{"formula": "MgB2C2", "sg": "R-3m", "xc": "optB86b-vdW", "net magnetic moment [μB per formula unit]": 0.00}
{"formula": "MnFe2Ga", "sg": "Fm-3m", "xc": "PBEsol+SOC", "remark": "not the ground state", "magnetic moment [μB/formula unit]": 2.06}
{"formula": "TiGeTe3", "sg": "Pnma, No. 62", "xc": "r²SCAN+D4", "net magnetic moment [μB per formula unit]": 0.00}
{"formula": "C4H10Br2CuN10", "sg": "P-1, No. 2", "xc": "PBEsol+SOC", "magnetic moment [μB/formula unit]": 1.00}
{"formula": "NaInSe2", "sg": "P63/mmc, No. 194", "xc": "DFT-r2SCAN", "total magnetic moment per formula unit [μB]": 0.00}
{"formula": "BaZnO2", "sg": "Cmcm", "xc": "DFT-r2SCAN", "magnetic moment [μB per formula unit]": 0.00}
{"formula": "KInCl", "sg": "P4/nmm, No. 129", "xc": "r²SCAN+rVV10", "net magnetic moment [μB/formula unit]": 0.00}
{"formula": "ZrMn2O6", "sg": "P-31m, No. 162", "xc": "DFT-PBEsol", "remark": "not the ground state", "total spin moment [μB per formula unit]": 6.00}
{"formula": "Mo13N24", "sg": "P-6m2, No. 187", "xc": "DFT-r2SCAN", "total spin moment per formula unit [μB]": 0.00}
{"formula": "Sc2GeS", "sg": "R-3m, No. 166", "xc": "DFT-r2SCAN", "net magnetic moment [μB per formula unit]": 0.00}
{"formula": "RbNiInCl6", "sg": "P312, No. 149", "xc": "SOGGA", "total magnetic moment per formula unit [μB]": 2.00}
{"formula": "Na3CrSiCO7", "sg": "P21/m, No. 11", "xc": "DFT-PBEsol", "remark": "other calculations of this phase find no net moment", "total magnetic moment [μB per formula unit]": 3.00}
{"formula": "Ti5P3", "sg": "Pnma, No. 62", "xc": "DFT-r2SCAN", "magnetic moment [μB/formula unit]": 0.00}
{"formula": "antimony trichloride", "sg": "Pnma, No. 62", "xc": "r²SCAN+rVV10", "total spin moment [μB/formula unit]": 0.00}
{"formula": "Sm2Mg3Os", "sg": "P4/mmm", "xc": "DFT-PBEsol", "remark": "4f moments left out", "total magnetic moment [μB per formula unit]": 0.00}
{"formula": "CaCu2Ga2", "sg": "I4/mmm, No. 139", "xc": "DFT-r2SCAN", "magnetic moment per formula unit [μB]": 0.00}